compound & symmetry & theory & theoretical density [g/cm3] & energy relative to competing phases [meV atom⁻¹] \\
\hline
Mn13 O24 P2 & I$\bar{4}$c2, tetragonal & r²SCAN+U & 4.62 & 16 \\